| formula | symmetry | case | theory | remark | result |
|---|---|---|---|---|---|
| Au3Ag | Cmmm | neutral Au vacancy (next to 4 Ag and 8 Au), 32-atom cell | HSE06 | - | density of states within about 0.4 eV of the Fermi level 0.230 states/eV per atom |
| ZrAlMnO$_{5}$ | Pbam | - | r2SCAN+U | - | largest atomic moment 3.27 μB; magnetisation 0.00 T; lead of parallel spins over the best other order -18 meV per magnetic atom |
| Ni$_{4}$VP$_{16}$ | C2/c | - | r2SCAN | - | energy of formation -0.35 eV/atom |
| CaPtAu2 | P4/mmm | - | HSE06 | - | energy of formation -0.58 eV/atom |
| MgGeP2 | P-4m2 | - | r2SCAN with spin–orbit coupling | The undoped crystal's own electrons and holes change the coefficient by 10 μV/K or more up to 10¹⁸ per cm³ at 600 K and up to 10¹⁹ at 900 K, and the second set's often at heavier doping and lower temperature too. Those values, of which some even have their sign reversed, hang on the gap, and on giving electrons and holes the same relaxation time. r2SCAN usually makes a gap too narrow. HSE06 gives these bands a gap of 1.01 eV | undoped conductivity over relaxation time (a, 300 K) 0.00011 ×10¹⁸ per Ω m s; undoped conductivity over relaxation time (a, 600 K) 0.082 ×10¹⁸ per Ω m s; undoped conductivity over relaxation time (a, 900 K) 0.90 ×10¹⁸ per Ω m s; undoped conductivity over relaxation time (c, 300 K) 7.3e-05 ×10¹⁸ per Ω m s; undoped conductivity over relaxation time (c, 600 K) 0.050 ×10¹⁸ per Ω m s; undoped conductivity over relaxation time (c, 900 K) 0.53 ×10¹⁸ per Ω m s |
| MnAuSn | F-43m | - | r2SCAN | - | nearest neighbours (Au–Sn) 2.75 Å; nearest neighbours (Mn–Au) 2.75 Å |
| CaYZn2Ge2 | P-3m1 | - | HSE06 | - | density of states within about 0.2 eV of the Fermi level 0.280 states/eV per atom; shear modulus (Hill average) 44.55 GPa; Young's modulus (Hill average) 108.6 GPa; elastic constant C11 161.2 GPa; elastic constant C12 32.45 GPa; elastic constant C13 38.48 GPa |
| BaGe4O9 | P321 | Fe on Ge's site, site 1a at 0 0 0 | HSE06 | further charges may be stable | transition level above valence band (+1/0) 1.29 eV; transition level below conduction band (+1/0) 3.91 eV; transition level above valence band (0/-1) 1.63 eV; transition level below conduction band (0/-1) 3.57 eV; transition level above valence band (-1/-2) 5.08 eV; transition level below conduction band (-1/-2) 0.12 eV |
| Mo$_{3}$WV$_{4}$ | Pmmm | - | r2SCAN | - | resistivity times mean free path along worst axis 7.71 ×10⁻¹⁶ Ω m² |
| Al$_{7}$MgCaSr | P$\bar{4}$m2 | at a pressure of 6 GPa | r2SCAN | - | change in volume -8.570 % |
| Co2RhSe4 | P-1 | - | r2SCAN | - | states at the Fermi level 0.35 per eV per atom |
| Cu$_{3}$Ba$_{2}$P$_{4}$ | Ibam | (010) surface plane, a half layer of Cu termination above Ba | r2SCAN | - | work function 2.66 eV |
| Mg4TeSe3 | R3m | Mg vacancy, site 3a at 0 0 0 | r2SCAN+rVV10 with HSE06 band edges | further charges may be stable | zero phonon line (electron capture at charge -1) 0.50 eV; relaxation energy (electron capture at charge -1) 0.37 eV; mean phonon energy (electron capture at charge -1) 29 meV; lower bound on the Huang Rhys factor (electron capture at charge -1) 13.0; classical barrier to nonradiative capture (electron capture at charge -1) 0.01 eV |
| Al$_{2}$AuAgTe$_{4}$ | I$\bar{4}$2m | - | r2SCAN+rVV10 | - | energy above hull 53 meV/atom; cohesive energy 3.38 eV/atom; density 6.03 g/cm³; formation energy with spin-orbit coupling -0.309 eV/atom |
| Fe | Fm-3m | +3.6% shear strain between [001] and [110] | r2SCAN | doubtful | shear stress -0.029 GPa |
| Re$_{2}$Y$_{2}$CSi$_{2}$ | C2/m | at a pressure of 12 GPa | r2SCAN | - | volume 16.0 Å³/atom |